Gd3Pt (Pnma) by DFT-r2SCAN → atomic volume 29 A^3/atom
RbTl2TiCl6 (P-1, No. 2) by r2SCAN+U+rVV10 shifted to the HSE06 gap → RI at 589 nm (vibration direction 40° from a) 1.89, refractive index at 589 nm at 8° to the c axis 1.90, n (λ = 589 nm, E at 29° to b) 1.92
Ba2Ti6O11N2 (Cm, No. 8) by DFT-r2SCAN (remark: signs depend on the cell's orientation) → piezoelectric coefficient e11 0.10 C/m2, piezoelectric coefficient e12 0.08 C/m2, piezoelectric coefficient e13 -0.18 C/m2, piezoelectric coefficient e15 0.18 C/m2, piezoelectric coefficient e24 0.63 C/m2, piezoelectric coefficient e26 0.05 C/m2
Pd14PtZn (P4/mmm) by DFT-r2SCAN → density of states at the Fermi level 1.19 per eV per atom
Ba4Bi2O9 (P-1, No. 2) by DFT-r2SCAN → energy above the hull (EAH) 0.0 meV atom⁻¹, E_coh 4.70 eV per atom, density 7.02 g/cm^3, formation energy per atom including spin-orbit coupling -2.092 eV per atom
AgPdBr5 (C2/c, No. 15) by DFT-HSE06 → largest sphere-integrated Ag moment magnitude 0.27 μB, largest sphere-integrated Br moment magnitude 0.22 μB
RbErZnTe3 (Cmcm, No. 63) by r2SCAN+rVV10 → energy offset between the first and second valence bands 0.11 eV
Sn2O(C4O4)·H2O (C2/m, No. 12) by r2SCAN+rVV10 → electric field gradient Vzz at H 2.90 ×10²¹ V/m², EFG asymmetry parameter η at the H site 0.16, absolute value of eQV_zz/h at the hydrogen nucleus 0.200 MHz, highest nuclear quadrupole resonance frequency of hydrogen 0.158 MHz
La3N2Se (Cmcm, No. 63) by DFT-r2SCAN → magnetic moment 0.1 Bohr magnetons per atom
MoRuCo (P63/mmc, No. 194) by DFT (LDA) → E_f -0.1 eV per atom
LaAuAl2 (Cmcm, No. 63) by DFT-r2SCAN → ε′(633 nm) 6.2, imaginary permittivity ε″ at 633 nm 29
AgUBr6 (P-31m, No. 162) by r2SCAN+rVV10 → in-plane (ab) hole effective mass 3.6 m_0, mh* along c 1.1 m_0
HfCu3Se3S (R3m, No. 160) by DFT-r2SCAN → E_f -0.7 eV per atom
SrLaMnNbO6 (Pc, No. 7) by DFT-HSE06 → calculated band gap Eg 3.4 eV
CoSn3(PO4)4 (Pm, No. 6) by r2SCAN+U → P 3p PDOS per atom integrated over occupied states 1.1, barycentre of the filled part of the P 3p band referenced to the valence band edge Ev -7.25 eV, O 2p PDOS per atom integrated over occupied states 5.0, barycentre of the filled part of the O 2p band referenced to the valence band edge Ev -5.10 eV
BiInWSe5 (P-1, No. 2) by r2SCAN+rVV10 → density 7.45 g/cm^3, ΔE vs. competing phases 40 meV atom⁻¹, E_coh 3.93 eV per atom
L12 Cu3Al(221) slab by DFT-r2SCAN → electron work function 4.6 eV
Hf2RuIn (P4/mmm, No. 123) by DFT-r2SCAN → atomic volume 19 A^3/atom
ScSn2Bi3 (Cm, No. 8) by r2SCAN+rVV10 → density 8.34 g/cm^3, ΔE vs. competing phases 75 meV atom⁻¹, E_coh 3.34 eV per atom, total density of states (TDOS) at EF 0.26 per eV per atom
Ca2ZnGe2O7 (P-421m), electrons by r2SCAN with spin–orbit coupling → S (300 K, doping 1e+18 cm⁻³) -382 μV/K, S (300 K, doping 1e+19 cm⁻³) -193 μV/K, S (300 K, doping 1e+20 cm⁻³) -58 μV/K
CdGa4As4S (R3m, No. 160) by DFT-r2SCAN → B0 70 GPa
Cu3HgMnSbO6 (P1) by r2SCAN+U → largest site-resolved magnetic moment 4.16 μB, net magnetization 0.00 T, energy gain of the FM state over the most stable alternative spin configuration -4 meV per magnetic atom
phenakite-type lithium molybdate by PBE0 → calculated band gap Eg 6.9 eV
crystalline Hf3VN4 electrode on amorphous Al2O3, interfacial oxygen 2 nm⁻² by DFT-r2SCAN (remark: a learned potential made the glass) → electrode work function (WF) after interface cleavage 4.748 eV, unrelaxed work of adhesion 3.632 J/m2